Simulation summary

[r2SCAN+rVV10] kesterite Ag₂ZnSnTe₄: unit cell volume (16 atoms) = 505.3 Å³, volume per atom = 31.58 Å³